Simulation summary

[DFT (PBEsol)] monoclinic ordered MgAsS2Br0.5Cl0.5 in Cm: vt (polycrystal) = 2.595 km/s, Debye temperature from elastic constants = 309.1 K